Calculated properties

CaAgBi (space group P63mc, #186), missing Ag atom (V_{Ag})
functional: r2SCAN+rVV10 with HSE06 band edges
remark: Its formation energy is below zero at every Fermi level, so either the crystal takes up this defect in bulk, or a competing phase that would limit it isn't listed
acceptor level (0/-1) above E_v: 0.00 eV
acceptor level (0/-1) below E_c: 0.12 eV

SrBi2O4 (space group C2/m, #12), Ni-for-Bi substitution (Ni_{Bi}), 4i Wyckoff site with reduced coordinates (0.42, 0, 0.73)
functional: r2SCAN+rVV10 with HSE06 band edges
remark: further charges may be stable
donor level (+1/0) above E_v: 0.77 eV
donor level (+1/0) below E_c: 2.96 eV
acceptor level (0/-1) above E_v: 2.05 eV
acceptor level (0/-1) below E_c: 1.68 eV
double acceptor level (-1/-2) above E_v: 3.45 eV

CuAlTeSe (space group Cc, #9), Fe-for-Cu substitution (Fe_{Cu})
functional: HSE06
donor level (+1/0) above E_v: 1.04 eV
donor level (+1/0) below E_c: 1.12 eV

CaF2 (space group Fm-3m, #225), O-for-F substitution (O_{F})
functional: HSE06
double donor level (+2/+1) above E_v: 0.32 eV
double donor level (+2/+1) below E_c: 9.13 eV
donor level (+1/0) above E_v: 2.11 eV
donor level (+1/0) below E_c: 7.34 eV
acceptor level (0/-1) above E_v: 4.23 eV
acceptor level (0/-1) below E_c: 5.22 eV

Mg2In2Se5 (space group P-3m1, #164), In on the Mg site (In_{Mg})
functional: DD-RSH-CAM
donor level (+1/0) above E_v: 1.86 eV
donor level (+1/0) below E_c: 0.01 eV

YSbSe3 (space group P21/m, #11), Se on the Sb site (Se_{Sb})
functional: r2SCAN+rVV10 with HSE06 band edges
acceptor level (0/-1) above E_v: 0.43 eV
acceptor level (0/-1) below E_c: 0.90 eV
transition level (-1/-3) above E_v: 0.54 eV
transition level (-1/-3) below E_c: 0.80 eV

CdZn3Se4 (space group P-43m, #215), missing Zn atom (V_{Zn})
functional: HSE06
remark: further charges may be stable
transition level (+2/0) above E_v: 0.42 eV
transition level (+2/0) below E_c: 1.67 eV
transition level (0/-2) above E_v: 0.70 eV
transition level (0/-2) below E_c: 1.40 eV

K2(OH)Br (space group P21/m, #11), missing O atom (V_{O})
functional: r2SCAN with HSE06 band edges
remark: further charges may be stable
transition level (+2/0) above E_v: 1.65 eV
transition level (+2/0) below E_c: 3.53 eV

IrPS (space group P213, #198), missing S atom (V_{S})
functional: HSE06
double donor level (+2/+1) above E_v: 0.78 eV
double donor level (+2/+1) below E_c: 1.93 eV
donor level (+1/0) above E_v: 0.90 eV
donor level (+1/0) below E_c: 1.81 eV
acceptor level (0/-1) above E_v: 2.14 eV
acceptor level (0/-1) below E_c: 0.58 eV

Ga2Si2O7 (space group P21/c), Sn on Ga's site
functional: HSE06
remark: further charges may be stable
transition level (+1/-1) above E_v: 4.46 eV
transition level (+1/-1) below E_c: 1.37 eV

tetragonal perovskite SrSnO3, Cl-for-O substitution (Cl_{O}), 4a position with (x, y, z) = (0, 0, 0.25)
functional: r2SCAN with HSE06 band edges
donor level (+1/0) above E_v: 3.46 eV
donor level (+1/0) below E_c: 0.01 eV

Ge3Si13 (space group P1, #1), In-for-Ge substitution (In_{Ge}), 1a position with (x, y, z) = (0.5, 0.82, 0.06)
functional: r2SCAN with HSE06 band edges
acceptor level (0/-1) above E_v: 0.08 eV
acceptor level (0/-1) below E_c: 1.03 eV